Compound	Symmetry	Theory	Re(ε) at 633 nm	Imaginary relative permittivity (2nk) at 633 nm
TaPd5As	P4/mmm	DFT-r2SCAN	5.1	34
beta-erbium dihydride	-	DFT-r2SCAN	1.9	0.34
La2Au4AlSi3	P-4m2	DFT-r2SCAN	5.9	18
Ta2PtSe4S2	#12	r2SCAN+rVV10	10	6.8
V2FePt	#123	DFT-r2SCAN	0.20	35
Mg2AlSi2	#2	DFT-r2SCAN	9.4	25
Ba3Ag2Ga2	C2/m	DFT-r2SCAN	-2.4	12
Ba2RhN2	#139	DFT-r2SCAN	11	4.7
Zr2Rh	Cmcm	DFT-r2SCAN	-8.0	26
Zr3Cu2Zn3	P-62m	DFT-r2SCAN	-4.0	20
Pd5Ag	#65	DFT-r2SCAN	-13	18
Ca2Ni4AlSn3	#115	DFT-r2SCAN	-4.4	12
ZrPd15In4	#123	DFT-r2SCAN	-8.0	34
ZrAsTe	Immm	DFT-r2SCAN	7.6	13
Mg8Pd2Pt	#71	DFT-r2SCAN	-13	7.4
CaCu2Si	#160	DFT-r2SCAN	-4.5	9.8